Compound, Space group, System, Method, Density of states within about 0.2 eV of the Fermi level [states/eV per atom]
LaZr2Sn, Cmcm, "(001) surface, 8.8 Å film", AM05, 1.339